Computed values

- Ta3W4Mo (Pmm2, No. 25): DFT-PBEsol cell volume V 132.7 Å³, number of formula units Z 1
- CuVO3 (C2/c, No. 15): r2SCAN+U cell volume V (40 atoms) 524.4 Å³